First-principles data

PBE gives Ba3CdSb2O9 (P-3m1) a conventional cell volume (Z = 1) of 224.1 Å³ and a volume per atom of 14.94 Å³.
PET-OMat-S (machine-learned potential) gives MgZn2Hg2Te5 (Cm) a conventional cell volume of 665.7 Å³ and a number of atoms in the cell of 20.
r2SCAN-L gives Hf2Te3Se5 (Pm, no. 6) a volume of the conventional unit cell of 277.5 Å³ and a number of formula units Z of 1.
PBEsol gives NiRuCo4 (P-6m2, no. 187) a volume of the conventional unit cell of 65.98 Å³ and a number of atoms in the cell of 6.
r2SCAN gives tetragonal germanium oxide a unit cell volume of 56.08 Å³ and a number of formula units Z of 2.
PBEsol predicts that Ru3CuCo3 (R3m) has a unit cell volume (hexagonal axes, 21 atoms) of 250.7 Å³ and a volume per atom of 11.94 Å³.
PET-MAD-S 1.6 (machine-learned potential) predicts that CdSn3Se4 (P4/mmm) has a volume of the conventional unit cell of 210.1 Å³ and a number of atoms in the cell of 8.
r2SCAN gives ZrTi5Nb2 (Fmm2) a volume of the conventional unit cell (32 atoms) of 586.6 Å³.
SG4 predicts that MgZnSe2 (R-3m) has a unit cell volume (hexagonal axes, 12 atoms) of 229.9 Å³ and a volume per atom of 19.16 Å³.
r2SCAN+rVV10 gives InAg4 (P-6m2, no. 187) a unit cell volume of 182.1 Å³ and a number of formula units Z of 2.
PBEsol gives Zn3Hg2Se4Te (Imm2, no. 44) a volume of the unit cell of 519.4 Å³ and a number of atoms in the cell of 20.
r2SCAN gives Mg5NiRh4 (P4/mmm) a conventional cell volume of 145.7 Å³, a number of formula units Z of 1 and a volume per atom of 14.57 Å³.